SrPd2As2 (I4/mmm, tetragonal) by r2SCAN -> rigidity modulus 24.1 GPa, E-modulus 65.7 GPa, Poisson's ratio ν 0.36, mass density 7.15 g cm⁻³, bulk modulus B 78.6 GPa, universal anisotropy index (5G_V/G_R + K_V/K_R − 6) 1.7
Ca4SnSb (P4/mmm, tetragonal) by r2SCAN -> rigidity modulus 22.0 GPa, E-modulus 54.6 GPa, Poisson's ratio ν 0.24, mass density 3.21 g cm⁻³, bulk modulus B 35.6 GPa, universal anisotropy index (5G_V/G_R + K_V/K_R − 6) 0.22